Gd3Pt2Tl3 in P-62m by r²SCAN → magnetic moment per formula unit 0.00 μB
Sc8NiAu2 in C2/m by r²SCAN → total spin moment 1.99 μB per formula unit
rhombohedral Ca$_3$Ce$_3$La$_7$N$_{13}$ in R3, No. 146 by r²SCAN → total magnetic moment 0.00 μB per formula unit
monoclinic BiLiNa$_2$O$_4$ in P2/c, No. 13 by r²SCAN → total magnetic moment 0.00 μB/formula unit
rhombohedral AlC$_2$NaO$_6$ in R-3c, No. 167 by r²SCAN → magnetic moment 0.00 μB/formula unit
rhombohedral CsS$_2$Sm in R-3m, No. 166 by r2SCAN+rVV10 (remark: 4f moments left out) → total magnetic moment 0.00 μB/formula unit
rhombohedral Mo$_6$N$_2$NiZn$_3$ in R32, No. 155 by r²SCAN → total spin moment per formula unit 0.00 μB
monoclinic GeNbSe$_6$ in C2/m, No. 12 by r2SCAN+rVV10 → magnetic moment 0.00 μB per formula unit
trigonal LaYO$_3$ (lanthanum yttriate) in P3m1, No. 156 by r²SCAN → net moment 0.00 μB/formula unit
Fe2HfF8 in I-42m by PBEsol (remark: other calculations of this phase find no net moment) → net magnetic moment 8.00 μB per formula unit
orthorhombic AgTe$_5$ in Cmcm, No. 63 by rev-vdW-DF2 → magnetic moment per formula unit 0.00 μB
triclinic CuMnO$_2$ in P-1, No. 2 by PBEsol → magnetic moment per formula unit 0.00 μB
Mn2Fe2Ir4B in P4/mmm by r²SCAN → total spin moment per formula unit 0.00 μB
rhombohedral Mo$_3$Re$_5$ in R32, No. 155 by r²SCAN → total spin moment per formula unit 0.00 μB
Cr2FeGeN in Pmm2 by r²SCAN → total magnetic moment per formula unit 0.00 μB
triclinic Re$_2$O$_7$ (dirhenium heptoxide) in P-1, No. 2 by r²SCAN → total spin moment per formula unit 0.00 μB